First-principles data

Cd3 O8 Sn2 Zn1 in Imm2
functional: rMS-RPBEl
calculated largest energy gap near the Fermi level: 0.698 eV
calculated ε(lowest unoccupied) − ε(highest occupied): 0.698 eV